Simulation summary

| Compound | Symmetry | Theory | Result |
|---|---|---|---|
| ScAuIn | P-62m | DFT (PBEsol) | cell volume V (Z = 3) 179.2 Å³ |
| Ti3Ba3O8 | P-1 | r2SCAN+U | cell volume V (Z = 1) 198.4 Å³; volume per atom 14.17 Å³ |